First-principles data

formula	symmetry	method	remark	result
MnFeNi6	P4/mmm	SevenNet-0 (machine-learned potential)	-	volume of the unit cell (8 atoms) 89.25 Å³
orthorhombic Al₂Se₃	Pna2₁	PET-MAD-S 1.6 (machine-learned potential)	-	volume of the unit cell (Z = 8) 884.2 Å³
orthorhombic BiSe₂	Ibam	PET-OMat-S (machine-learned potential)	doubtful	volume of the unit cell 702.3 Å³; number of atoms in the cell 24
NbCo2	Cmcm	PBEsol	-	volume of the unit cell 294.1 Å³; number of atoms in the cell 24
Sc3Ga5O12	Pm	r2SCAN	-	volume of the unit cell (20 atoms) 229.2 Å³
triclinic CsKGeTe₃	P1̄	r2SCAN+rVV10	-	volume of the unit cell 492.2 Å³; number of formula units Z 2; volume per atom 41.02 Å³
Na2HgSnSSe3	Cm	r2SCAN	-	volume of the unit cell 476.0 Å³; number of atoms in the cell 16
BaSrHgGe	P4/nmm	r2SCAN	-	volume of the unit cell 257.4 Å³; number of formula units Z 2
orthorhombic KLiNb₂O₆	Amm2	PBEsol	-	volume of the unit cell (20 atoms) 251.0 Å³; volume per atom 12.55 Å³
trigonal Ba₃Hf₂ZrO₉	P3̄m1	r2SCAN+rVV10	-	volume of the unit cell 218.2 Å³; number of formula units Z 1
tetragonal Sc₃ZrCu₂	P4/mmm	r2SCAN	-	volume of the unit cell 115.3 Å³; number of atoms in the cell 6; volume per atom 19.22 Å³
spinel FeCr₂O₄	-	optB86b-vdW	-	volume of the unit cell 576.2 Å³; number of formula units Z 8; volume per atom 10.29 Å³
orthorhombic LaPS	Imm2	PBE	-	volume of the unit cell (12 atoms) 274.4 Å³
tetragonal ordered Mg₀.₅Hg₀.₅Te	P4̄m2	RPBE	-	volume of the unit cell 145.8 Å³; number of atoms in the cell 4; volume per atom 36.46 Å³
tetragonal La₄FeCo₃Sn₄N₄	I4̄2m	MACE-MPA-0 (machine-learned potential)	-	volume of the unit cell 576.9 Å³; number of atoms in the cell 32
orthorhombic WTiSi₄	Cmme	PBEsol	-	volume of the unit cell (Z = 4) 325.9 Å³
tetragonal GaAlP₂	P4̄m2	r2SCANh	-	volume of the unit cell 81.40 Å³; number of formula units Z 1; volume per atom 20.35 Å³
cubic LiSr₂OsO₆	Fm3̄m	r2SCAN	-	volume of the unit cell 479.6 Å³; number of atoms in the cell 40; volume per atom 11.99 Å³
rhombohedral HfZrWC₂	R3m	HSE06	-	volume of the unit cell (hexagonal axes, 15 atoms) 204.0 Å³
orthorhombic AgCu₂Al	Pmm2	optB88-vdW	-	volume of the unit cell (Z = 1) 56.37 Å³; volume per atom 14.09 Å³
hexagonal YFe₄Si	P6/mmm	PBE	-	volume of the unit cell (Z = 2) 173.3 Å³
antifluorite Na2S	Fm-3m	LDA	-	volume of the unit cell (Z = 4) 261.3 Å³; volume per atom 21.77 Å³
TcCl4	P2/c	r2SCAN+rVV10	-	volume of the unit cell (Z = 4) 483.0 Å³
orthorhombic Sr₃NiO₄	Cmcm	r2SCAN+rVV10	-	volume of the unit cell (32 atoms) 463.7 Å³